Computed values

B2NP [P-4m2], -1.5% biaxial strain in the (110) plane | r²SCAN | strain normal to the (110) plane 0.641 %